Computed values

Ir2Te3 (Pbcn, #60)
functional: GGA-PBEsol
unit-cell volume (20 atoms): 445.6 Å³

PtIr9V2 (P4/mmm, #123)
functional: r2SCAN meta-GGA
unit cell volume: 168.5 Å³
number of formula units Z: 1

Ti3Y5N8 (R-3m, #166)
functional: PET-MAD-S 1.6 (machine-learned potential)
volume of the unit cell (hexagonal axes, Z = 3): 603.3 Å³
volume per atom: 12.57 Å³

Ta2ZrC (Cmmm, #65)
functional: SG4
unit cell volume (Z = 2): 127.5 Å³
volume per atom: 15.94 Å³

ZrHf2Mg (Pmm2, #25)
functional: SevenNet-0 (machine-learned potential)
unit cell volume (Z = 3): 268.5 Å³

MnZnBaO4 (Fmm2, #42)
functional: r2SCAN meta-GGA
volume of the conventional unit cell: 379.1 Å³
number of formula units Z: 4

platinum silicide (Pm-3m, #221)
functional: r2SCAN meta-GGA
conventional cell volume (2 atoms): 28.49 Å³
volume per atom: 14.24 Å³

cesium silver indium chloride double perovskite (Fm-3m, #225)
functional: revPBE
unit cell volume: 1299 Å³
number of atoms in the cell: 40

Ge2OF2 (P42/nmc, #137)
functional: SevenNet-l3i5 (machine-learned potential)
remark: doubtful: it relaxed to a cell whose proportions differ from the given one's by over 8%
cell volume V (20 atoms): 357.0 Å³
volume per atom: 17.85 Å³

AlMoB4 (P-3m1, #164)
functional: r2SCAN meta-GGA
unit-cell volume (12 atoms): 109.6 Å³
volume per atom: 9.130 Å³

TiHfSr3O7 (I4mm, #107)
functional: GGA-PBEsol
unit cell volume: 328.1 Å³
number of atoms in the cell: 24

I3Cl (Cmc21, #36)
functional: r2SCAN+rVV10
volume of the unit cell: 747.5 Å³
number of atoms in the cell: 16
volume per atom: 46.72 Å³

Ti4MoC5 (I4/m, #87)
functional: PET-OMAD-S (machine-learned potential)
volume of the unit cell: 197.8 Å³
number of atoms in the cell: 20

half-Heusler SnPtSc
functional: r2SCAN meta-GGA
unit-cell volume (12 atoms): 260.4 Å³

MgK2GeSe4 (I-42m, #121)
functional: r2SCAN meta-GGA
unit cell volume: 434.1 Å³
number of atoms in the cell: 16

SnInPt2 (P4/mmm, #123)
functional: r2SCAN meta-GGA
unit cell volume: 72.53 Å³
number of formula units Z: 1
volume per atom: 18.13 Å³